Calculated properties

## anti-Ruddlesden-Popper Sr4P2O
r²SCAN+rVV10 results
effective mass of conduction electrons within the a–b plane: 0.25 m0
electron mass parallel to the c-axis: 0.88 m0

## BaPaMoO6 [P-31c]
DFT-r2SCAN results
effective mass of conduction electrons within the a–b plane: 1.8 m0
electron mass parallel to the c-axis: 6.9 m0

## Y3ONS2 [C2/m]
DFT-r2SCAN results
electron mass parallel to the b-axis: 0.46 m0
electron effective mass at 5° from the c axis: 2.3 m0
m_e* at 5° from the (100) plane normal: 7.2 m0

## angelellite (Fe4O3(AsO4)2) [P-1]
r²SCAN+U results
electron effective mass in a direction tilted 30 degrees from the perpendicular to the ab plane: 5.5 m0
electron mass 21° off the a-axis: 26 m0

## Tl3CdFe2F9 [C2]
r²SCAN+U results
electron m* at 23° relative to [101]: 0.46 m0
electron mass parallel to the b-axis: 0.47 m0
electron m* at 3° relative to [10−1]: 0.78 m0

## Bi3SbTe6 [P2_1/m]
r²SCAN+rVV10 results
electron mass parallel to the b-axis: 0.099 m0
m_e* at 14° from the (100) plane normal: 0.44 m0
electron effective mass at 14° from the c axis: 1.6 m0

## Cs3YF6 [I4/mmm]
DFT-r2SCAN results
effective mass of conduction electrons within the a–b plane: 0.48 m0
electron mass parallel to the c-axis: 0.65 m0

## Cs2KFeOF5 [I4mm]
r²SCAN+U results
effective mass of conduction electrons within the a–b plane: 13 m0
electron mass parallel to the c-axis: 2.2 m0

## Sc3O3(PO4) [R3m]
DFT-r2SCAN results
effective mass of conduction electrons within the a–b plane: 3.6 m0
electron mass parallel to the c-axis: 6.7 m0

## C18H10N2O [P-1]
r²SCAN+rVV10 results
effective electron mass along a direction 8° from [010]: 3.1 m0
electron m* at 14° relative to [10−1]: 13 m0
electron m* at 12° relative to [101]: 26 m0

## LiAsSe2 [Cc]
DFT-r2SCAN results
electron mass parallel to the b-axis: 0.14 m0
electron mass parallel to the c-axis: 1.0 m0
electron effective mass perpendicular to the bc plane: 3.6 m0

## Tl3Y2ScTe6 [C2/m]
r²SCAN+rVV10 results
conduction-band effective mass along a: 0.48 m0
electron mass parallel to the b-axis: 0.65 m0
electron effective mass perpendicular to the ab plane: 12 m0

## CuV3(PO4)4 [Pm]
r²SCAN+U results
electron mass parallel to the b-axis: 1.5 m0
conduction-band effective mass along a: 3.0 m0

## C12H19NO7 [P2_1]
r²SCAN+rVV10 results
electron m* at 2° relative to [10−1]: 39 m0

## AcBO3 [Pnma]
DFT-r2SCAN results
conduction-band effective mass along a: 0.35 m0
electron mass parallel to the b-axis: 0.52 m0
electron mass parallel to the c-axis: 0.66 m0

## Bi25FeO39 [P1]
r²SCAN+U results
electron m* at 7° relative to [1−1−1]: 0.66 m0
electron m* at 15° relative to [110]: 0.99 m0
electron m* at 14° relative to [1−11]: 1.1 m0

## Tl2CrF6 [P-3m1]
r²SCAN+U results
effective mass of conduction electrons within the a–b plane: 45 m0

## Ba2GaTaO6 [R-3m]
DFT-r2SCAN results
effective mass of conduction electrons within the a–b plane: 1.1 m0
electron mass parallel to the c-axis: 12 m0

## Li2CeScSe4 [P2/m]
DFT-r2SCAN results
electron mass parallel to the b-axis: 0.58 m0
electron effective mass in a direction tilted 9 degrees from the perpendicular to the ab plane: 0.63 m0
electron mass 9° off the a-axis: 1.0 m0

## LiMnAlO4 [Imma]
r²SCAN+U results
electron mass parallel to the b-axis: 1.0 m0
conduction-band effective mass along a: 1.6 m0
electron mass parallel to the c-axis: 5.0 m0

## Ac6WO12 [R-3]
DFT-r2SCAN results
effective mass of conduction electrons within the a–b plane: 7.9 m0
electron mass parallel to the c-axis: 7.0 m0

## CrSbS4 [C2/m]
r²SCAN+rVV10 results
electron mass parallel to the b-axis: 0.92 m0
electron effective mass at 2° from the c axis: 1.3 m0
m_e* at 2° from the (100) plane normal: 10 m0

## PbErInCl6 [P-31c]
r²SCAN+rVV10 results
effective mass of conduction electrons within the a–b plane: 1.1 m0
electron mass parallel to the c-axis: 2.6 m0

## Tl5AsS4Cl2 [Amm2]
r²SCAN+rVV10 results
conduction-band effective mass along a: 0.23 m0
electron mass parallel to the b-axis: 0.41 m0
electron mass parallel to the c-axis: 1.7 m0